Computed values

r2SCAN+U gives monoclinic Ba₂Mn(BO₃)₂ (C2/m) a m* of holes at 5° from the a-axis of 15 m0, a hole mass along the b-axis of 18 m0 and a hole mass 5° off the ab-plane normal of 36 m0.
r2SCAN gives gamma-Ag₃SI a hole effective mass in the ab plane of 1.3 m0 and an effective mass of holes in the c direction of 1.6 m0.
r2SCAN+rVV10 gives orthorhombic CH₅FO₄PSc (P2₁2₁2₁) an effective mass of holes in the c direction of 3.5 m0, an effective hole mass parallel to a of 7.2 m0 and a hole mass along the b-axis of 7.3 m0.
r2SCAN+rVV10 gives monoclinic Cs₂RbGe₂Br₇ (C2/m) an effective hole mass parallel to a of 0.14 m0 and a hole mass along the b-axis of 0.15 m0.
r2SCAN+rVV10 gives tetragonal cesium strontium chloride Cs₃Sr₂Cl₇ (I4/mmm) a hole effective mass in the ab plane of 8.2 m0 and an effective mass of holes in the c direction of 7.9 m0.
r2SCAN gives Ba3SrF8 (I4/mmm) a hole effective mass in the ab plane of 5.1 m0 and an effective mass of holes in the c direction of 4.9 m0.
r2SCAN+U predicts that orthorhombic Cs₂Fe₂P₃O₈F₇ (Aea2) has a hole mass along the b-axis of 3.7 m0.
r2SCAN+rVV10 gives Ca5Ga2Sb6 (Pbam) an effective mass of holes in the c direction of 0.15 m0, a hole mass along the b-axis of 0.98 m0 and an effective hole mass parallel to a of 3.5 m0.